DFT results

With r²SCAN, we obtain for Bi4Cu3V2O14 in P-1 an electron effective mass along the b axis of 7.9 m_e and a me* at 25° from [101] of 31 m_e.

With r2SCAN with spin–orbit coupling, we obtain for electron transport in BaGaF5 in P212121 a thermopower S with 1e+18 carriers/cm³ at room temperature of -424 μV/K, a thermopower S with 1e+19 carriers/cm³ at room temperature of -231 μV/K and a thermopower S with 1e+20 carriers/cm³ at room temperature of -81 μV/K.

With r2SCAN+rVV10, we obtain for Y2PdSb2 in P-4m2 an E_form of -1.26 eV per atom.

Calculations on ordered LaCuAl0.5Ga2.5 in Amm2 (-1.2% uniaxial strain along [001]) with r2SCAN+D3(BJ)-ATM yield a density of states N(E) averaged over approximately EF ± 0.2 eV of 0.338 states/eV per atom, an energy relative to the unstrained structure of 0.820 meV per atom and a uniaxial stress σ (positive in tension) of -1.131 GPa.

Calculations on BiSb3Te6 in Cm with rVV10 yield a lowest zone-center optical phonon frequency (negative if imaginary) of 35.54 cm⁻¹.

Calculations on Pd12P5 in I4/m with r²SCAN yield a bare intraband plasma frequency ħω_p of 3.29 eV, a lowest of the three principal unscreened plasma energies of 3.15 eV, a first (lowest) plasmon energy of 16.74 eV, a negative of the ratio of the real to the imaginary part of the permittivity at 633 nm of 0.02, an opaque-surface solar absorptance α_sol of 44 % and a light transmittance τv of a 10 nm layer of 26 %.

Calculations on C2/m Y2Si2O7(110) contacted by P42/mnm MoO2(100) with r2SCAN+rVV10 with HSE06 band edges (remark: this method failed a lab check: a barrier's change between two metals on one substrate) yield a φBn of 2.89 eV and a φBp of 3.73 eV.

Calculations on Ti3MoRh in Cmcm with r²SCAN yield a g(EF) of 0.72 per eV per atom.

With r2SCAN+rVV10, we obtain for a neutral Te vacancy in GeTe in R-3m (Te-rich) an unrelaxed defect formation energy of 2.31 eV.

With PBEsol with spin–orbit coupling, we obtain for ditantalum silicide in I4/mcm an electron-phonon interaction constant λel-ph of 0.26, a percentage of the electron-phonon coupling constant λ from the three lowest branches of 36 %, a superconducting transition temperature of 0.00 K, a Tc^aniso of 0.00 K, a phonon-enhanced Sommerfeld coefficient of 3.0 mJ/(K² mol of formula units) and a N_↑(EF) + N_↓(EF) of 0.34 per eV per atom.

With r²SCAN, we obtain for Sc2HfAu3 in Cmmm a Sc-site Vzz of 0.41 ×10²¹ V/m², an EFG asymmetry (Sc) of 0.87, a Sc quadrupolar coupling constant CQ (absolute value) of 2.18 MHz, a position of the highest-frequency peak in the scandium NQR spectrum of 0.429 MHz and a Hf-site Vzz of -5.42 ×10²¹ V/m².

With HSE, we obtain for Tl2TiBrCl5 in I4mm a calculated bandgap of 2.79 eV.

With r2SCAN+rVV10, we obtain for Rb3PtP2 in C2/c a real part of the dielectric constant at a wavelength of 633 nm of 6.0 and an imaginary relative permittivity (2nk) at 633 nm of 4.8.

Calculations on V15OsB16 in Pmm2 with r²SCAN yield a mass density of 6.50 g/cm³, an energy relative to competing phases of 8 meV per atom, a cohesion energy of 6.41 eV per atom and a D(EF) of 0.38 per eV per atom.

Calculations on Gd6MoO12 in R-3 (at 300 K) with r²SCAN yield a percentage ratio of third-order to harmonic forces under classical thermal sampling of 16, a percentage share of four-phonon interactions in the scattering of heat-conducting phonons of 8 and a 100 × κC/(κP + κC) of 14.

Calculations on ZrZnSi in Pnma with r²SCAN yield a B0 of 132 GPa.